Calculated properties

With MS-PBEl, we obtain for SnSi3 (R3m) a unit cell volume (hexagonal axes) of 284.3 Å³ and a number of formula units Z of 3.

Calculations on La2ZrS5 (Pnma) with BEEF-vdW yield a unit cell volume (Z = 4) of 716.5 Å³ and a volume per atom of 22.39 Å³.